| Compound | Symmetry | Case | Functional | Result |
|---|---|---|---|---|
| NiMgP | #187 | - | SevenNet-0 (machine-learned potential) | lowest optical phonon at the zone centre (negative if imaginary) 169.3 cm⁻¹ |
| CuAl2Se4 | I-4 | - | DFT (LDA) | formation energy -0.59 eV/atom |
| Nd3ZnN | Pm-3m | (100) surface | DFT (r2SCAN) | adsorption energy of whole H2 in r2SCAN -0.23 eV |
| In2Sr2S5 | #164 | - | r²SCAN+rVV10 | lattice thermal conductivity along a at 300 K by the Boltzmann equation in r2SCAN 7.20 W/(m K); lattice thermal conductivity along b at 300 K by the Boltzmann equation in r2SCAN 7.20 W/(m K); lattice thermal conductivity along c at 300 K by the Boltzmann equation in r2SCAN 1.69 W/(m K); free path beyond which half of the heat is carried at 300 K by the Boltzmann equation in r2SCAN 28.6 nm; mean lattice thermal conductivity with one isotope of each element at 300 K by the Boltzmann equation in r2SCAN 5.39 W/(m K); share of the heat-carrying phonons' scattering that is by four-phonon collisions at 300 K by the Boltzmann equation in r2SCAN 11.2 % |
| RbNa2AuO2 | Pnnm | - | DFT (r2SCAN) | electron mass (along c) 0.43 m_e; electron mass (along a) 0.91 m_e; electron mass (along b) 3.4 m_e |
| beta-SbO2 | C2/c | C on O's site, site 8f at 0.19 0.45 0.68 | r²SCAN with HSE06 band edges | transition level below conduction band (+4/+3) 3.11 eV; transition level below conduction band (+3/+2) 3.03 eV; transition level above valence band (+2/0) 1.56 eV; transition level below conduction band (+2/0) 1.95 eV |
| AuAsSe | #8 | - | r²SCAN+rVV10 | mean phonon frequency (Au) 100 cm-1; mean phonon frequency (As) 165 cm-1; mean phonon frequency (Se) 151 cm-1 |
| VCsS2 | #15 | - | r²SCAN+rVV10 | electron mass (along c) 0.59 m_e; electron mass (normal to the bc plane) 47 m_e |
| Ca4N2ClI | #187 | 2 GPa | hybrid DFT (HSE06) | lowest optical phonon at the zone centre (negative if imaginary) 65.99 cm⁻¹ |
| Sr2Pd4GaGe3 | P-4m2 | - | DFT (r2SCAN) | quadrupole coupling size (Ga) 14.5 MHz; highest NQR line (Ga) 7.23 MHz |
| TiIrRhCu | Pmmm | - | DFT (r2SCAN) | lattice constant a 3.530 Å; lattice constant b 3.911 Å; lattice constant c 3.929 Å; density 12.45 g/cm³; mean distance to the nearest neighbour 2.634 Å |
| SnNpTlCl6 | #163 | - | r²SCAN+U | net magnetic moment 0.44 μB/atom |
| AgScTe2 | P3m1 | - | r²SCAN+rVV10 | density 5.87 g/cm³; energy above competing phases 46 meV/atom; cohesive energy 3.96 eV/atom |
| Ba3Ge2Bi | #26 | - | DFT (r2SCAN) | states at Fermi level with spin-orbit coupling 0.41 per eV per atom |
| α-quartz silica | #154 | P-for-Si substitution adjacent to a P-for-Si substitution (P_{Si}–P_{Si}) | hybrid DFT (HSE06) | net spin moment (charge +2) 0 μB |
| Zn5MnHf6 | #71 | - | SevenNet-0 (machine-learned potential) | shear modulus (Hill average) 13.15 GPa; Young's modulus (Hill average) 38.04 GPa; highest zone-centre vibration of the computed cell 157.4 cm⁻¹; Poisson's ratio (Hill average) 0.447; longitudinal speed of sound in a polycrystal 3.462 km/s; transverse speed of sound in a polycrystal 1.077 km/s |